Simulation summary

| Crystal | Space group | Functional | Remark | Result |
|---|---|---|---|---|
| La2InO2 | I4/mmm | r2SCAN+rVV10 | - | magnetic moment 0.00 μB per formula unit |
| Gd6WO12 | R-3 | r²SCAN | - | total spin moment 0.00 μB/formula unit |
| V3O4 | I4/mmm | PBEsol+SOC | doubtful; other calculations of this phase find no net moment | total spin moment 1.44 μB/formula unit |
| Li2Ca | P4/mmm | r²SCAN | - | total magnetic moment per formula unit 0.00 μB |